Compound	Symmetry	System	Method	Median heat-carrier MFP [nm]	Median group speed of heat-conducting phonon modes [km s⁻¹]	Median lifetime of heat-carrying phonons [ps]
rhombohedral NaSr3NbO6	R-3c	600 K	r2SCAN meta-GGA	14	3.1	4.3